{"formula": "rhombohedral Ru3IrZr2", "sg": "R-3m, No. 166", "case": "biaxially strained by +0.75% in the (0001) plane", "xc": "r2SCAN", "volume per atom [Å³/atom]": 16.6}
{"formula": "AgIBr", "sg": "P-1", "xc": "r2SCAN+rVV10", "Ag-site V_zz [×10²¹ V/m²]": 4.04, "Ag quadrupolar asymmetry parameter η_Q": 0.58, "I-site V_zz [×10²¹ V/m²]": 119, "I quadrupolar asymmetry parameter η_Q": 0.20, "absolute value of eQV_zz/h at the iodine nucleus [MHz]": 1980, "highest I NQR frequency [MHz]": 589}
{"formula": "orthorhombic Sr2LiGe3", "sg": "Fmmm, No. 69", "case": "mobile holes (h⁺)", "xc": "r2SCAN + spin-orbit coupling", "remark": "The undoped crystal's own electrons and holes change the coefficient by 10 μV/K or more up to 10²⁰ per cm³ at 300 K, up to 10²¹ at 600 K and up to 10²¹ at 900 K, and the second set's often at heavier doping and lower temperature too. Those values, of which some even have their sign reversed, hang on the overlap, and on giving electrons and holes the same relaxation time. r2SCAN can close a real gap. HSE06 gives these bands no gap", "(PF/τ)_max (300 K) [×10¹⁰ W/(m K² s)]": 0.36, "(PF/τ)_max (600 K) [×10¹⁰ W/(m K² s)]": 0.61, "(PF/τ)_max (900 K) [×10¹⁰ W/(m K² s)]": 0.47}
{"formula": "orthorhombic CuLaBaSe3", "sg": "Cmcm, No. 63", "case": "conduction-band electrons", "xc": "HSE06 + spin-orbit coupling", "(PF/τ)_max (300 K) [×10¹⁰ W/(m K² s)]": 3.4, "(PF/τ)_max (600 K) [×10¹⁰ W/(m K² s)]": 9.7, "(PF/τ)_max (900 K) [×10¹⁰ W/(m K² s)]": 17}
{"formula": "trigonal InZn8Mg3", "sg": "P3m1, No. 156", "xc": "r2SCAN", "d_NN(Zn–Zn) [Å]": 2.54, "shortest Mg–Zn distance [Å]": 2.98, "shortest Zn–In distance [Å]": 3.04}
{"formula": "monoclinic Y4Al2O9", "sg": "P21/c, No. 14", "case": "interstitial oxygen (O_{i})", "xc": "r2SCAN with HSE06 band edges", "remark": "further charges may be stable", "0–0 transition energy for electron capture starting from charge state 0 [eV]": 3.71, "Franck–Condon shift for electron capture at charge 0 [eV]": 4.14}
{"formula": "tetragonal InCuPt6", "sg": "P4/mmm, No. 123", "xc": "r2SCAN", "DOS at E_F [per eV per atom]": 0.98}
{"formula": "tetragonal Ga2SiS", "sg": "I-42d, No. 122", "case": "temperature: 900, bands: hse06, carriers: holes, doping: 19", "xc": "strained cells' stresses (r2SCAN)", "longitudinal (P-wave) modulus fed into AMSET [GPa]": 123}
{"formula": "orthorhombic MnMoZr", "sg": "Imma, No. 74", "xc": "r2SCAN", "incompressibility [GPa]": 149}
{"formula": "monoclinic RhRb4O4", "sg": "C2/m, No. 12", "xc": "HSE06", "total magnetic moment per atom [μB per atom]": 0.33}
{"formula": "Rb2PtC2", "sg": "P-3m1", "xc": "HSE06", "total magnetic moment per atom [μB per atom]": 0.00}
{"formula": "Sr2NiSn2", "sg": "C2/m", "xc": "r2SCAN", "DOS at E_F [per eV per atom]": 0.63}
{"formula": "tetragonal GaAu2Sr5", "sg": "I4/mcm, No. 140", "xc": "r2SCAN", "volume per atom [Å³/atom]": 34.0}
{"formula": "triclinic C19H15FO2", "sg": "P-1, No. 2", "xc": "r2SCAN+rVV10 shifted to the HSE06 gap", "direct absorption onset at α = 1 μm⁻¹ [eV]": 3.57, "computed excess of the optical onset over the energy gap [eV]": 0.01, "direct absorption onset at α = 10 μm⁻¹ [eV]": 4.04, "589 nm absorption coefficient due to k-conserving transitions [per μm]": 0.00, "photovoltaic efficiency limit of a 0.5 μm film from direct optical transitions [%]": 0.9}
{"formula": "cubic Co3Nb3C", "sg": "Fd-3m, No. 227", "xc": "r2SCAN", "ΔE_f [eV per atom]": -0.25}
{"formula": "rhombohedral Zn9Sr2Ba", "sg": "R-3m, No. 166", "xc": "r2SCAN", "volume per atom [Å³/atom]": 21.0}